Q: What does r2SCAN give for Ga$_{3}$PAs$_{2}$ (I-4m2)?
A: The softest optical mode frequency at q = 0 (negative if unstable) is 76.65 cm-1, the average lattice thermal conductivity at 300 K is 36.35 W/m·K, the in-plane (⊥ c) lattice thermal conductivity at 300 K is 39.47 W/m·K and the orientation-averaged phonon thermal conductivity at 300 K for isotopically pure material is 37.19 W/m·K.

Task: estimate the PBEsol result for Al3PAs2 (I-4m2).
Answer: softest optical mode frequency at q = 0 (negative if unstable) 88.34 cm-1, mean clamped-ion dielectric constant 9.148, average lattice thermal conductivity at 300 K 44.81 W/m·K, in-plane (⊥ c) lattice thermal conductivity at 300 K 48.71 W/m·K, orientation-averaged phonon thermal conductivity at 300 K for isotopically pure material 44.81 W/m·K and direction-averaged n(0) 3.025

Task: estimate the PBEsol result for MoFe$_{5}$ (C2/m).
Answer: softest optical mode frequency at q = 0 (negative if unstable) 162.3 cm-1

Q: What does MACE-MPA-0 (machine-learned potential) give for MnFeAl$_{2}$ (Fm-3m)?
A: The softest optical mode frequency at q = 0 (negative if unstable) is 141.9 cm-1.